First-principles data

* orthorhombic Th4N2Sb2SO [C222], keeping the Th4N2Bi2SO lattice: GGA-PBEsol onset of strong absorption (10 per μm) 0.866 eV, reflectance at 589 nm 41.59 %, refractive index at 589 nm 4.118, extinction coefficient at 589 nm 1.416, refractive index at 193 nm 1.502, extinction coefficient at 193 nm 1.733
* monoclinic BaCaGeS4 [P21/m]: r2SCAN meta-GGA onset of strong absorption (10 per μm) 3.916 eV, reflectance at 589 nm 16.78 %, refractive index at 589 nm 2.388, extinction coefficient at 589 nm 0.000, refractive index at 193 nm 2.642, extinction coefficient at 193 nm 1.718
* tetragonal BaAgAsO4 [P-42c], keeping the BaAgPO4 lattice: HSE06 hybrid DFT onset of strong absorption (10 per μm) 6.206 eV, reflectance at 589 nm 6.763 %, refractive index at 589 nm 1.703, extinction coefficient at 589 nm 0.000, refractive index at 193 nm 1.986, extinction coefficient at 193 nm 0.186
* YZnAsO [P4/nmm]: r2SCAN meta-GGA onset of strong absorption (10 per μm) 2.696 eV, reflectance at 589 nm 31.20 %, refractive index at 589 nm 3.531, extinction coefficient at 589 nm 0.010, refractive index at 193 nm 1.228, extinction coefficient at 193 nm 1.889
* monoclinic Pb3SnS2Te2 [Cm]: r2SCAN+rVV10 onset of strong absorption (10 per μm) 1.348 eV, reflectance at 589 nm 52.90 %, refractive index at 589 nm 5.547, extinction coefficient at 589 nm 2.059, refractive index at 193 nm 0.997, extinction coefficient at 193 nm 1.757
* orthorhombic TeSeO4 [Ima2]: HSE06 hybrid DFT onset of strong absorption (10 per μm) 4.243 eV, reflectance at 589 nm 12.99 %, refractive index at 589 nm 2.127, extinction coefficient at 589 nm 0.000, refractive index at 193 nm 2.200, extinction coefficient at 193 nm 1.325
* trigonal Ga5AlN5As [P3], In_Ga (site 3 of 3), 20% In substitution: r2SCAN meta-GGA onset of strong absorption (10 per μm) 3.480 eV, reflectance at 589 nm 21.73 %, refractive index at 589 nm 2.739, extinction coefficient at 589 nm 0.133, refractive index at 193 nm 2.508, extinction coefficient at 193 nm 1.592